With r2SCAN+rVV10, we obtain for amorphous silicon aluminum oxynitride (Si0.89Al0.11O0.205N1.16) (remark: a learned potential made the glass; this method failed its lab check; its conductivities tend to be low) an Allen-Feldman thermal conductivity at 300 K of 1.40 W/(m·K) and a thermal diffusivity D at T = 300 K of 0.671 mm²/s.
Calculations on ZrTi2O6 (space group P1, No. 1) with r2SCAN (remark: signs depend on the cell's orientation) yield an electro-optic coefficient r53 of -0.16 pm/V, an electro-optic coefficient r62 of -0.14 pm/V, an electro-optic coefficient r43 of 0.12 pm/V, an electro-optic coefficient r32 of -0.11 pm/V, an electro-optic coefficient r22 of -0.03 pm/V and an electro-optic coefficient r42 of -0.02 pm/V.
Calculations on Rb2AlH5 (space group P4/mmm, No. 123) with PET-OMAD-S (machine-learned potential) yield an arithmetic mean of the Voigt and Reuss shear moduli of 16.03 GPa, a Young's modulus (Voigt–Reuss–Hill average) of 37.26 GPa, a c11 of 40.64 GPa, a c12 of 0.48 GPa, a c13 of 8.41 GPa and a c33 of 53.56 GPa.
With r2SCAN+U, we obtain for CuNiP2O7 (space group P-1, No. 2) an electron effective mass m_e* at 12° from a of 12 m₀ and an electron effective mass at 7° from the normal to the ac plane of 22 m₀.
Calculations on LaMgZn2Ge2 (space group P-3m1) with r2SCAN yield a lanthanum 5d density of states at the Fermi energy per eV per lanthanum atom of 0.49, a lanthanum 4f density of states at the Fermi energy per eV per lanthanum atom of 0.10, a zinc 3d density of states at the Fermi energy per eV per zinc atom of 0.011, a germanium 4s density of states at the Fermi energy per eV per germanium atom of 0.047 and a germanium 4p density of states at the Fermi energy per eV per germanium atom of 0.22.
Calculations on CeCuAl3 (space group I4mm, No. 107) with r2SCAN yield a Cu–Al nearest-neighbor distance of 2.39 Å and a Ce–Al nearest-neighbor distance of 3.14 Å.
Calculations on ScNiSn2 (space group Cmcm, No. 63) with r2SCAN yield a reflectivity at 450 nm of 53 %, a reflectivity at 550 nm of 51 %, a reflectivity at 633 nm of 52 % and a reflectivity at 650 nm of 52 %.
Calculations on ordered MgSn0.5Si0.5As2(001) surface (space group I-4, No. 82) (outermost layer a half-occupied layer of As, subsurface MgSn, from the bulk band edges) with HSE06 yield a surface EA of 3.73 eV.